## Ca₂IrPdP₂ [Pmc2₁, orthorhombic]
the Boltzmann equation for a metal (on r2SCAN's electron-phonon coupling, with PBEsol's spin-orbit correction) results
mean free path of electrons at 300 K in r2SCAN, with any correction for spin-orbit coupling: 2.3 nm
phonon-limited resistivity at 300 K in r2SCAN, with any correction for spin-orbit coupling: 128.21 μΩ cm
resistivity at 300 K of a square wire 8 nm wide in r2SCAN, with any correction for spin-orbit coupling: 98.0 μΩ cm
Drude lifetime of the electrons at 300 K in r2SCAN, with any correction for spin-orbit coupling: 6.7 fs
ratio of the highest to the lowest resistivity by direction in r2SCAN, with any correction for spin-orbit coupling: 2.42
phonon-limited resistivity at 300 K along the best direction in r2SCAN, with any correction for spin-orbit coupling: 81.31 μΩ cm

## ZrTiTe4 [P2/m]
the Boltzmann equation for a metal (on r2SCAN's electron-phonon coupling, with PBEsol's spin-orbit correction) results
remark: relaxed again to a volume 9% larger than its try's
mean free path of electrons at 300 K in r2SCAN, with any correction for spin-orbit coupling: 3.4 nm
phonon-limited resistivity at 300 K in r2SCAN, with any correction for spin-orbit coupling: 189.42 μΩ cm